Simulation summary

Task: estimate the MACE-MPA-0 (machine-learned potential) result for rhombohedral GaGeSb (space group R3̄m, No. 166).
Answer: volume of the conventional unit cell (hexagonal axes, Z = 6) 503.3 Å³ and volume per atom 27.96 Å³

Q: What does r2SCAN+rVV10 give for C2H3N5O2 (space group P212121)?
A: The volume of the conventional unit cell is 442.1 Å³, the number of atoms in the cell is 48 and the volume per atom is 9.210 Å³.

Task: estimate the r²SCAN result for tetragonal NiCoTi₂ (space group P4/mmm, No. 123).
Answer: volume of the conventional unit cell (Z = 1) 53.44 Å³

Q: What does rVV10 give for monoclinic Sn₄SSe₃ (space group Pm, No. 6) (remark: doubtful: the k-mesh, or the interpolation on it, may be too coarse)?
A: The volume of the conventional unit cell is 222.5 Å³ and the number of formula units Z is 1.

Task: estimate the PBEsol result for tetragonal Zn₂Fe₂LaC (space group P4/mmm, No. 123).
Answer: volume of the conventional unit cell 83.06 Å³ and number of formula units Z 1

Q: What does r²SCAN give for rhombohedral Th₄Si₃Te₂ (space group R3̄m, No. 166)?
A: The volume of the conventional unit cell (hexagonal axes, Z = 3) is 742.5 Å³.

Task: estimate the PBEsol result for hcp indium (space group P6₃/mmc, No. 194).
Answer: volume of the conventional unit cell 51.54 Å³ and number of atoms in the cell 2

Task: estimate the PET-OMat-S (machine-learned potential) result for cubic thallium vanadium sulfide (space group I4̄3m, No. 217).
Answer: volume of the conventional unit cell (16 atoms) 453.9 Å³

Q: What does r2SCAN+rVV10 give for TaAu2 (space group P6/mmm)?
A: The volume of the conventional unit cell (3 atoms) is 50.73 Å³.

Task: estimate the SevenNet-l3i5 (machine-learned potential) result for orthorhombic Sn₂NiPd (space group Pmc2₁, No. 26).
Answer: volume of the conventional unit cell (8 atoms) 147.7 Å³ and volume per atom 18.46 Å³

Task: estimate the rev-vdW-DF2 result for trigonal In₅SbS₄Te₅ (space group P3m1, No. 156).
Answer: volume of the conventional unit cell (Z = 1) 410.7 Å³

Task: estimate the r2SCAN+D3(BJ) result for monoclinic C₄H₄I₂HgN₂ (space group C2/c, No. 15).
Answer: volume of the conventional unit cell 872.4 Å³ and number of formula units Z 4

Q: What does r2SCAN+rVV10 give for AcCrS3 (space group Imma)?
A: The volume of the conventional unit cell (Z = 4) is 418.8 Å³ and the volume per atom is 20.94 Å³.

Task: estimate the r2SCAN+rVV10 result for monoclinic Au₅Fe₂As₃ (space group Pm, No. 6).
Answer: volume of the conventional unit cell (80 atoms) 1284 Å³

Q: What does LDA give for tetragonal TiZrAs (space group I4/mmm, No. 139)?
A: The volume of the conventional unit cell is 201.4 Å³, the number of formula units Z is 4 and the volume per atom is 16.78 Å³.

Q: What does optB88-vdW give for tetragonal platinum(II) sulfide?
A: The volume of the conventional unit cell is 76.44 Å³ and the number of formula units Z is 2.